First-principles data

1. Ge<sub>2</sub>Si (Pmma, No. 51): r²SCAN volume of the conventional unit cell 262.3 Å³, number of atoms in the cell 12
2. ordered GaTe<sub>0.25</sub>Se<sub>0.75</sub> (P3m1, No. 156): PBE+D3(BJ) cell volume 206.9 Å³, number of atoms in the cell 8, volume per atom 25.87 Å³
3. RbPCl6 (C2/m, #12): r²SCAN volume of the conventional unit cell 460.8 Å³, number of formula units Z 2
4. La<sub>4</sub>TcCl<sub>5</sub> (C2/m, No. 12): r²SCAN+rVV10 cell volume (20 atoms) 598.4 Å³
5. Bi<sub>2</sub>O<sub>2</sub>Se (I4/mmm, No. 139): LDA unit cell volume (10 atoms) 181.4 Å³, volume per atom 18.14 Å³
6. Y<sub>4</sub>SbS<sub>3</sub> (Cmmm, No. 65): PBEsol cell volume V 358.7 Å³, number of atoms in the cell 16, volume per atom 22.42 Å³
7. β′-AgZn (Pm-3m): r²SCAN+D3(BJ) unit cell volume 30.40 Å³, number of atoms in the cell 2
8. Ba<sub>3</sub>CeCrS<sub>6</sub> (R-3c, No. 167): r²SCAN+rVV10 cell volume (hexagonal axes, Z = 6) 1715 Å³
9. GeS<sub>2</sub> (Pnnm, No. 58): PBEsol volume of the unit cell (6 atoms) 123.0 Å³
10. 15R-ZnS (R3m): r²SCAN+rVV10 cell volume (hexagonal axes) 580.5 Å³, number of formula units Z 15
11. Y<sub>4</sub>PAsBi<sub>2</sub> (P2/m, No. 10): BEEF-vdW cell volume V 221.1 Å³, number of formula units Z 1
12. GeSi<sub>5</sub>C<sub>6</sub> (P3m1, No. 156): MACE-MPA-0 (machine-learned potential) conventional cell volume (12 atoms) 129.9 Å³